r2SCAN+rVV10 predicts that SrHfTe3 [Pnma] has a volume of the unit cell of 633.2 Å³ and a number of atoms in the cell of 20.

r2SCAN predicts that TcSrO₃ [No. 36] has a conventional cell volume of 516.0 Å³, a number of formula units Z of 8 and a volume per atom of 12.90 Å³.

PET-OMAD-S (machine-learned potential) predicts that Ga₃AlAs₄ [No. 9] has a cell volume of 728.9 Å³ and a number of formula units Z of 4.

r2SCAN+rVV10 predicts that VTi₇S₂₄ [No. 8] has a volume of the unit cell (64 atoms) of 1181 Å³.

HSE06 gives PtPd₃Co₈Ni₄ [No. 156] (remark: doubtful) a cell volume (16 atoms) of 207.3 Å³.

HSE06 predicts that WMo₄Ta [No. 38] has a unit cell volume of 190.0 Å³, a number of atoms in the cell of 12 and a volume per atom of 15.84 Å³.

r2SCAN+U predicts that iron vanadate [No. 215] has a unit cell volume (Z = 1) of 71.46 Å³.

r2SCAN+U gives rutile manganese(II) fluoride a volume of the unit cell (Z = 2) of 79.26 Å³.